DFT results

Formula  Symmetry  Theory  Result
TiCu2S3  C2/m, monoclinic  r²SCAN  electric field gradient Vzz at Ti -3.48 ×10²¹ V/m²; EFG asymmetry (Ti) 0.28; magnitude of the Ti quadrupole coupling constant 20.8 MHz; highest Ti NQR frequency 4.42 MHz
bismuth scandate  C2/c, monoclinic  r²SCAN  electric field gradient Vzz at Bi -45.5 ×10²¹ V/m²; EFG asymmetry (Bi) 0.34; magnitude of the Bi quadrupole coupling constant 464 MHz; highest Bi NQR frequency 76.6 MHz
KVO9S2  P212121, orthorhombic  r²SCAN  electric field gradient Vzz at K 0.98 ×10²¹ V/m²; EFG asymmetry (K) 0.73; magnitude of the K quadrupole coupling constant 1.42 MHz; highest K NQR frequency 0.772 MHz; electric field gradient Vzz at V 3.09 ×10²¹ V/m²; EFG asymmetry (V) 0.95
SnP2  Cmmm, orthorhombic  r²SCAN  electric field gradient Vzz at Sn -12.1 ×10²¹ V/m²; EFG asymmetry (Sn) 0.17; electric field gradient Vzz at P -4.15 ×10²¹ V/m²; EFG asymmetry (P) 0.93
Ho4LiGe4  Pnma, orthorhombic  r²SCAN  electric field gradient Vzz at Li -0.07 ×10²¹ V/m²; EFG asymmetry (Li) 0.72; magnitude of the Li quadrupole coupling constant 0.069 MHz; highest Li NQR frequency 0.038 MHz
Rb2AsBr5  I4mm, tetragonal  r2SCAN+rVV10  electric field gradient Vzz at Rb 0.93 ×10²¹ V/m²; EFG asymmetry (Rb) 0.66; magnitude of the Rb quadrupole coupling constant 3.00 MHz; highest Rb NQR frequency 1.61 MHz; electric field gradient Vzz at As -7.63 ×10²¹ V/m²; EFG asymmetry (As) 0.00
RbNaCu2F6  Pmmm  r2SCAN+U  electric field gradient Vzz at Rb -1.50 ×10²¹ V/m²; EFG asymmetry (Rb) 0.82; magnitude of the Rb quadrupole coupling constant 4.84 MHz; highest Rb NQR frequency 2.68 MHz; electric field gradient Vzz at Na 0.74 ×10²¹ V/m²; EFG asymmetry (Na) 0.65
Pt6Ti5Mg  Immm, orthorhombic  r²SCAN  electric field gradient Vzz at Mg -0.23 ×10²¹ V/m²; EFG asymmetry (Mg) 0.54; magnitude of the Mg quadrupole coupling constant 1.11 MHz; highest Mg NQR frequency 0.316 MHz
Al2Pt2La  P4/nmm, tetragonal  r²SCAN  electric field gradient Vzz at La 6.30 ×10²¹ V/m²; EFG asymmetry (La) 0.00; magnitude of the La quadrupole coupling constant 31.4 MHz; highest La NQR frequency 6.73 MHz
GaPdMg  P-6m2, hexagonal  r²SCAN  electric field gradient Vzz at Mg 0.20 ×10²¹ V/m²; EFG asymmetry (Mg) 0.00; magnitude of the Mg quadrupole coupling constant 0.967 MHz; highest Mg NQR frequency 0.290 MHz; electric field gradient Vzz at Pd 1.59 ×10²¹ V/m²; EFG asymmetry (Pd) 0.00
Ti2VPt5  Ibam  r²SCAN  electric field gradient Vzz at Ti -0.97 ×10²¹ V/m²; EFG asymmetry (Ti) 0.63; magnitude of the Ti quadrupole coupling constant 5.82 MHz; highest Ti NQR frequency 1.19 MHz; electric field gradient Vzz at V -1.56 ×10²¹ V/m²
AgPd5Se8  F-43m  r²SCAN  electric field gradient Vzz at Ag 0.00 ×10²¹ V/m²
GdP5  P21/m, monoclinic  r²SCAN  electric field gradient Vzz at Gd 10.9 ×10²¹ V/m²; EFG asymmetry (Gd) 0.34; magnitude of the Gd quadrupole coupling constant 334 MHz; highest Gd NQR frequency 170 MHz
PtSrSb  P63/mmc, hexagonal  r2SCAN+rVV10  electric field gradient Vzz at Sb -6.96 ×10²¹ V/m²; EFG asymmetry (Sb) 0.00; magnitude of the Sb quadrupole coupling constant 91.3 MHz; highest Sb NQR frequency 27.4 MHz
Zr2Ba2O5  Imma, orthorhombic  r²SCAN  electric field gradient Vzz at Ba -3.72 ×10²¹ V/m²; EFG asymmetry (Ba) 0.59; magnitude of the Ba quadrupole coupling constant 21.2 MHz; highest Ba NQR frequency 11.2 MHz
Co2Gd2Br  P-6m2, hexagonal  r²SCAN  electric field gradient Vzz at Gd 1.71 ×10²¹ V/m²; EFG asymmetry (Gd) 0.00; magnitude of the Gd quadrupole coupling constant 52.6 MHz; highest Gd NQR frequency 26.3 MHz; electric field gradient Vzz at Br 5.45 ×10²¹ V/m²; EFG asymmetry (Br) 0.00
In2Cu2PtNiZr2  P-4m2, tetragonal  r²SCAN  electric field gradient Vzz at Zr -2.13 ×10²¹ V/m²; EFG asymmetry (Zr) 0.64; magnitude of the Zr quadrupole coupling constant 9.07 MHz; highest Zr NQR frequency 2.54 MHz; electric field gradient Vzz at Ni 0.24 ×10²¹ V/m²; EFG asymmetry (Ni) 0.00
La4Sr2Sb3O2  I4/mmm, tetragonal  r2SCAN+rVV10  electric field gradient Vzz at Sr -5.96 ×10²¹ V/m²; EFG asymmetry (Sr) 0.00; magnitude of the Sr quadrupole coupling constant 44.0 MHz; highest Sr NQR frequency 7.33 MHz; electric field gradient Vzz at La -11.5 ×10²¹ V/m²; EFG asymmetry (La) 0.42
Hf2NiYN4  Cmcm, orthorhombic  r²SCAN  electric field gradient Vzz at Hf 4.37 ×10²¹ V/m²; EFG asymmetry (Hf) 0.25; magnitude of the Hf quadrupole coupling constant 356 MHz; highest Hf NQR frequency 75.9 MHz
titanium aluminide  Cmcm, orthorhombic  r²SCAN  electric field gradient Vzz at Ti -4.40 ×10²¹ V/m²; EFG asymmetry (Ti) 0.32; magnitude of the Ti quadrupole coupling constant 26.2 MHz; highest Ti NQR frequency 5.57 MHz; electric field gradient Vzz at Al 2.07 ×10²¹ V/m²; EFG asymmetry (Al) 0.13
Ag2HP3O9  P-1, triclinic  r²SCAN  electric field gradient Vzz at H 1.73 ×10²¹ V/m²; EFG asymmetry (H) 0.22; magnitude of the H quadrupole coupling constant 0.120 MHz; highest H NQR frequency 0.096 MHz
HfSc3Tl3Te8  R-3m, rhombohedral  r2SCAN+rVV10  electric field gradient Vzz at Hf -4.31 ×10²¹ V/m²; EFG asymmetry (Hf) 0.00; magnitude of the Hf quadrupole coupling constant 351 MHz; highest Hf NQR frequency 75.3 MHz
MnNiS3  R-3, rhombohedral  r²SCAN  electric field gradient Vzz at Ni 0.88 ×10²¹ V/m²; EFG asymmetry (Ni) 0.00; magnitude of the Ni quadrupole coupling constant 3.45 MHz; highest Ni NQR frequency 1.72 MHz; electric field gradient Vzz at Mn 0.59 ×10²¹ V/m²; EFG asymmetry (Mn) 0.00
Fe6MgGe4  R-3m, rhombohedral  r²SCAN  electric field gradient Vzz at Mg -1.04 ×10²¹ V/m²; EFG asymmetry (Mg) 0.00; magnitude of the Mg quadrupole coupling constant 4.99 MHz; highest Mg NQR frequency 1.50 MHz; electric field gradient Vzz at Fe -5.72 ×10²¹ V/m²; EFG asymmetry (Fe) 0.29
AgLa2GeSe5  Cmc21, orthorhombic  r2SCAN+rVV10  electric field gradient Vzz at Ag 4.31 ×10²¹ V/m²; EFG asymmetry (Ag) 0.74; electric field gradient Vzz at Ge -4.25 ×10²¹ V/m²; EFG asymmetry (Ge) 0.88; magnitude of the Ge quadrupole coupling constant 20.2 MHz; highest Ge NQR frequency 3.14 MHz
WKRb2O3F3  Fmm2, orthorhombic  r²SCAN  electric field gradient Vzz at Rb -3.48 ×10²¹ V/m²; EFG asymmetry (Rb) 0.52; magnitude of the Rb quadrupole coupling constant 11.2 MHz; highest Rb NQR frequency 5.86 MHz; electric field gradient Vzz at K 1.23 ×10²¹ V/m²; EFG asymmetry (K) 0.80
GaIrMg  P-6m2, hexagonal  r²SCAN  electric field gradient Vzz at Mg 0.25 ×10²¹ V/m²; EFG asymmetry (Mg) 0.00; magnitude of the Mg quadrupole coupling constant 1.22 MHz; highest Mg NQR frequency 0.365 MHz; electric field gradient Vzz at Ga 16.5 ×10²¹ V/m²; EFG asymmetry (Ga) 0.00
vanadium tetrafluoride  I4/mmm, tetragonal  r2SCAN+U+rVV10  electric field gradient Vzz at V -3.51 ×10²¹ V/m²; EFG asymmetry (V) 0.00; magnitude of the V quadrupole coupling constant 4.42 MHz; highest V NQR frequency 0.946 MHz
MgCs2Br3Cl  Immm, orthorhombic  r2SCAN+rVV10  electric field gradient Vzz at Cs 0.46 ×10²¹ V/m²; EFG asymmetry (Cs) 0.41; magnitude of the Cs quadrupole coupling constant 0.038 MHz; highest Cs NQR frequency 0.008 MHz; electric field gradient Vzz at Mg -0.47 ×10²¹ V/m²; EFG asymmetry (Mg) 0.86
SnAlAu3Ca  C2/c, monoclinic  r²SCAN  electric field gradient Vzz at Ca 1.64 ×10²¹ V/m²; EFG asymmetry (Ca) 0.20; magnitude of the Ca quadrupole coupling constant 1.62 MHz; highest Ca NQR frequency 0.346 MHz; electric field gradient Vzz at Al -0.59 ×10²¹ V/m²; EFG asymmetry (Al) 0.90
U2Cs5S4AtCl8  Immm, orthorhombic  r2SCAN+rVV10  electric field gradient Vzz at S 23.7 ×10²¹ V/m²; EFG asymmetry (S) 0.05; magnitude of the S quadrupole coupling constant 39.8 MHz; highest S NQR frequency 19.9 MHz; electric field gradient Vzz at At -2.14 ×10²¹ V/m²; EFG asymmetry (At) 0.32
SnHgK2Se4  I-42m, tetragonal  r2SCAN+rVV10  electric field gradient Vzz at Se -27.6 ×10²¹ V/m²; EFG asymmetry (Se) 0.96